First-principles data

crystal; symmetry; functional; result
YPSe₃S; #2; r2SCAN+rVV10; "phonon cutoff frequency 533 cm^-1; ωLO,max at Γ 530 cm^-1; first moment of the normalized phonon density of states 197 cm^-1; Debye temperature θD from the average phonon frequency 378 K; max. phononic bandgap width 138 cm^-1; ZPVE 36.6 meV per atom"
CrN; P63/mmc; r2SCAN; "phonon cutoff frequency 691 cm^-1; first moment of the normalized phonon density of states 423 cm^-1; Debye temperature θD from the average phonon frequency 812 K; max. phononic bandgap width 0 cm^-1; ZPVE 78.7 meV per atom; specific heat at constant volume at 298 K 0.533 J/(g K)"